Computed values

formula & symmetry & theory & result & observed \\
\hline
Fe3SnGe2 & P6/mmm, hexagonal & r2SCAN & E above hull 95 meV atom⁻¹; cohesive energy of the solid 4.12 eV/atom; density of states at the Fermi energy 0.37 per eV per atom; unenhanced Sommerfeld coefficient γ 5.28 mJ/(mol K²); volumetric mass density 7.62 g cm⁻³; formation enthalpy with spin-orbit coupling 0.044 eV/atom & - \\
PrNi12B6 & Cmc21, orthorhombic & r2SCAN & E above hull 0.0 meV atom⁻¹; density of states at the Fermi energy 0.45 per eV per atom; unenhanced Sommerfeld coefficient γ 19.9 mJ/(mol K²); volumetric mass density 7.88 g cm⁻³ & - \\
Au2InGe & Pmmn, orthorhombic & r2SCAN & E above hull 44 meV atom⁻¹; cohesive energy of the solid 3.38 eV/atom; density of states at the Fermi energy 0.29 per eV per atom; unenhanced Sommerfeld coefficient γ 2.72 mJ/(mol K²); volumetric mass density 11.64 g cm⁻³; formation enthalpy with spin-orbit coupling -0.111 eV/atom & - \\
VPd11 & Cmmm & r2SCAN & E above hull 1 meV atom⁻¹; cohesive energy of the solid 4.28 eV/atom; density of states at the Fermi energy 1.06 per eV per atom; unenhanced Sommerfeld coefficient γ 30.0 mJ/(mol K²); volumetric mass density 11.49 g cm⁻³ & - \\
SrCu4Si & Cmmm, orthorhombic & r2SCAN & E above hull 47 meV atom⁻¹; cohesive energy of the solid 3.84 eV/atom; density of states at the Fermi energy 0.42 per eV per atom; unenhanced Sommerfeld coefficient γ 5.88 mJ/(mol K²); volumetric mass density 6.52 g cm⁻³ & - \\
MnCo4Ni8 & C2/m, monoclinic & r2SCAN & E above hull 54 meV atom⁻¹; cohesive energy of the solid 4.59 eV/atom; density of states at the Fermi energy 0.95 per eV per atom; unenhanced Sommerfeld coefficient γ 29.1 mJ/(mol K²); volumetric mass density 8.99 g cm⁻³ & - \\
pyrite-type PbO2 & - & r2SCAN & E above hull 35 meV atom⁻¹; cohesive energy of the solid 3.76 eV/atom; density of states at the Fermi energy 0.04 per eV per atom; unenhanced Sommerfeld coefficient γ 0.30 mJ/(mol K²); volumetric mass density 10.28 g cm⁻³; formation enthalpy with spin-orbit coupling -0.842 eV/atom & PbO2 (rutile, P42/mnm): cohesive energy = 232.3 kcal/mol; PbO2 (tetragonal, P42/mnm): density = 9375 kg/m³, or 9.375 g/cm³ (293 K), formation enthalpy = -277.4 kJ/mol, or -0.9584 eV/atom (298 K) \\
Ca3Ni7Sn2 & R-3m & r2SCAN & E above hull 154 meV atom⁻¹; cohesive energy of the solid 3.94 eV/atom; density of states at the Fermi energy 0.51 per eV per atom; unenhanced Sommerfeld coefficient γ 14.4 mJ/(mol K²); volumetric mass density 6.45 g cm⁻³; formation enthalpy with spin-orbit coupling -0.163 eV/atom & - \\
BaRu2AsP & I4mm, tetragonal & r2SCAN & E above hull 0.0 meV atom⁻¹; cohesive energy of the solid 5.13 eV/atom; density of states at the Fermi energy 0.34 per eV per atom; unenhanced Sommerfeld coefficient γ 4.00 mJ/(mol K²); volumetric mass density 7.15 g cm⁻³ & - \\
NiInGa & F-43m, cubic & r2SCAN & E above hull 102 meV atom⁻¹; cohesive energy of the solid 3.50 eV/atom; density of states at the Fermi energy 0.41 per eV per atom; unenhanced Sommerfeld coefficient γ 2.91 mJ/(mol K²); volumetric mass density 7.81 g cm⁻³ & - \\
WMo4Cr & P4/mmm, tetragonal & r2SCAN & E above hull 88 meV atom⁻¹; cohesive energy of the solid 5.58 eV/atom; density of states at the Fermi energy 0.48 per eV per atom; unenhanced Sommerfeld coefficient γ 6.72 mJ/(mol K²); volumetric mass density 11.37 g cm⁻³; formation enthalpy with spin-orbit coupling 0.089 eV/atom & - \\
ZrAgInAl & Pmmm & r2SCAN & E above hull 59 meV atom⁻¹; cohesive energy of the solid 3.96 eV/atom; density of states at the Fermi energy 0.33 per eV per atom; unenhanced Sommerfeld coefficient γ 3.08 mJ/(mol K²); volumetric mass density 7.36 g cm⁻³ & - \\